Calculated properties

tungsten monophosphide (space group I4_1/amd, #141) was studied in DFT (PBEsol), where its volume of the unit cell equals 233.5 Å³, its number of atoms in the cell equals 16 and its volume per atom equals 14.60 Å³.

Within r2SCAN meta-GGA, Ta3Be2Si (space group Cmcm, #63) is found to have a volume of the unit cell of 326.6 Å³, a number of atoms in the cell of 24 and a volume per atom of 13.61 Å³.

Li2TeCl6 (space group P-31m) was studied in r²SCAN+D3(BJ), where its volume of the unit cell (9 atoms) equals 204.7 Å³.

ordered Si0.5Ge0.5 (space group P3m1, #156) was studied in GFN1-xTB (tight binding), where its volume of the unit cell equals 231.5 Å³, its number of atoms in the cell equals 10 and its volume per atom equals 23.15 Å³.

Within r2SCAN meta-GGA, CoPt3Cu2 (space group Pmm2) is found to have a volume of the unit cell (6 atoms) of 81.75 Å³ and a volume per atom of 13.62 Å³.

Within HISS, MoCo (space group Pnma, #62) is found to have a volume of the unit cell of 99.27 Å³, a number of formula units Z of 4 and a volume per atom of 12.41 Å³.

Heusler YCu2In was studied in SevenNet-0 (machine-learned potential), where its volume of the unit cell (16 atoms) equals 294.2 Å³.

LiIr2NaO6 (space group R3, #146) was studied in MACE-MPA-0 (machine-learned potential), where its volume of the unit cell (hexagonal axes, 30 atoms) equals 319.8 Å³.

Within DFT (PBEsol), Zn2GaIn3O8 (space group R-3m, #166) is found to have a volume of the unit cell (hexagonal axes) of 507.1 Å³, a number of atoms in the cell of 42 and a volume per atom of 12.07 Å³.

Within r2SCAN meta-GGA, MgHg2Te3 (space group I-4m2) is found to have a volume of the unit cell (Z = 2) of 419.1 Å³.

Na4AgVCl8 (space group Cmmm) was studied in r²SCAN+rVV10, where its volume of the unit cell equals 662.5 Å³ and its number of atoms in the cell equals 28.

IrRuO3 (space group Pm-3m, #221) was studied in BEEF-vdW (remark: doubtful), where its volume of the unit cell equals 59.27 Å³, its number of atoms in the cell equals 5 and its volume per atom equals 11.85 Å³.